Computed values

formula; symmetry; case; functional; result; experiment
tetragonal La2Ni4Sb3As; P-4m2; -; r²SCAN; "Im ε_inter at ħω = 0.5 eV 63; Im ε_inter at ħω = 0.75 eV 44; Im ε_inter at ħω = 1 eV 26; Im ε_inter at ħω = 1.25 eV 19; Im ε_inter at ħω = 1.5 eV 16; Im ε_inter at ħω = 2 eV 17"; -
CsH4I3; C2/m; -; r²SCAN+rVV10; volume per atom 30.7 A^3/atom; -
tetragonal FrClO4; P4_2/nmc; -; r²SCAN with spin–orbit coupling; "spin-orbit-induced spin splitting in the valence band 0.00 meV; linear spin-splitting coefficient for holes 0.00 eV Å; conduction-band spin splitting 0.00 meV; conduction-band spin-splitting coefficient α 0.00 eV Å"; -
orthorhombic Fr2Cu2VTe4; C222; -; r²SCAN+rVV10; volume per atom 32.6 A^3/atom; -
tetragonal Ca2CrF6; P4_2/mnm; -; r²SCAN+U shifted to the HSE06 gap; "zero-frequency electronic refractive index 1.44; optical permittivity ε_opt 2.08; index of refraction n for 589 nm light 1.45; zero-frequency electronic birefringence Δn(0) 0.012; birefringence Δn at 589 nm 0.013; Vd 82"; -
orthorhombic La5Zn2O2; Ima2; -; r²SCAN+rVV10; "zinc electric field gradient (Vzz) 3.02 ×10²¹ V/m²; Zn quadrupolar asymmetry parameter ηQ 0.49; Zn NQCC (absolute value) 8.90 MHz; highest pure quadrupole resonance frequency of zinc 2.56 MHz"; -
tetragonal WO3; P4/ncc; -; r²SCAN; "average Bader volume of W 8.9 Å^3; average Bader volume of O 14.6 Å^3"; -
Ge3SSeTe; Cm; (010) surface, 7.9 Å film; r²SCAN; E_vac − E_VBM 4.95 eV; -
trigonal Pt2B; P-3m1; -; r²SCAN+rVV10; "shear modulus 56 GPa; modulus of elasticity in tension 156 GPa"; -
hexagonal CoAl3; P6_3/mmc; -; r²SCAN; "unscreened Drude plasma energy 3.72 eV; smallest eigenvalue of the unscreened plasma frequency tensor 3.57 eV; lowest plasmon frequency 18.00 eV; opaque-surface solar absorptance α_sol 53 %; daylight transmission at 10 nm thickness 20 %; hyperbolic bandwidth 0.00 eV"; -
trigonal Sc3SeI4Cl3; P3m1; -; r²SCAN; r2SCAN band gap without spin-orbit coupling 1.99 eV; -
trigonal AuWSe3; P-3m1; -; r²SCAN+rVV10; total magnetic moment per atom 0.00 μB/atom; -
orthorhombic RbSrMoF6; Imma; -; r²SCAN+U shifted to the HSE06 gap; "index of refraction for a-polarized light (589 nm) 1.50; refractive index at 589 nm for light polarized along b 1.52; n (E ∥ c, λ = 589 nm) 1.52"; -
Ca3Th2PuN6; C2/m; -; r²SCAN; total magnetic moment per atom 0.00 μB/atom; -
monoclinic CaTa2O6; C2/m; -; r²SCAN; static dielectric constant κ 12.8; CaTa2O6 (phase not stated): static permittivity 21.2 (ceramic, microwave frequency)
monoclinic Hf2Ti3Ga4(0 0 1) surface; P2_1/c; -; r²SCAN; workfunction 4.02 eV; -
CaCuN; P42/mmc; -; PET-MAD-S 1.6 (machine-learned potential); wavenumber of the lowest-lying optical phonon at the Brillouin zone centre (negative if imaginary) 91.07 cm^-1; -
cubic RuPdP; F-43m; -; BLYP; wavenumber of the lowest-lying optical phonon at the Brillouin zone centre (negative if imaginary) 203.4 cm^-1; -
monoclinic Eu2(CN2)Cl2; C2/m; -; HSE; "optical permittivity ε_opt 3.39; refractive index 1.84; birefringence 0.230; R (below Eg) 0.088; electronic contribution to the polarizability 15.2 Å³ per formula unit"; -
tetragonal ScFeCoB2; I-4m2; -; r²SCAN; "shear modulus 115 GPa; modulus of elasticity in tension 292 GPa; transverse contraction ratio 0.27; density 5.86 g/cm³; bulk modulus 211 GPa; AU 1.5"; -
monoclinic BaSn2O3; C2/c; K_Ba defect; r²SCAN with HSE06 band edges; "acceptor ionization energy (0/-1) 0.04 eV; (0/-1) thermodynamic transition level below the conduction band edge 1.69 eV"; -
La5ScAg4; P4/mmm; -; r²SCAN; "5d-projected local density of states at the Fermi level per eV per lanthanum atom 1.09; 4f-projected local density of states at the Fermi level per eV per lanthanum atom 0.12; 3d-projected local density of states at the Fermi level per eV per scandium atom 1.32; 4d-projected local density of states at the Fermi level per eV per silver atom 0.067"; -
orthorhombic La4RuZn; Cmmm; -; r²SCAN; "density 5.661 g/cm³; avg. NN distance rNN 2.841 Å; a-axis length 9.876 Å; lattice parameter b 10.31 Å; lattice parameter c 4.160 Å; mean distance d_avg of the 6 nearest atoms from the Zn site 3.106 Å"; -
KLiTe; P4/nmm; -; Boltzmann equation in r²SCAN; "Wigner coherence term as a fraction of the total lattice thermal conductivity at 300 K (r2SCAN, Boltzmann transport) 2.84 %; lattice thermal conductivity anisotropy κ_max/κ_min at 300 K (dispersion-corrected r2SCAN) 1.92; smallest principal value of the lattice thermal conductivity tensor at 300 K from r²SCAN with van der Waals interactions 1.47 W/mK; r2SCAN+vdW average phonon linewidth-to-frequency ratio at 300 K 2.16 %; mean phonon thermal conductivity κph at 300 K from r2SCAN (van der Waals interactions included for layered and chain compounds) 2.37 W/mK"; -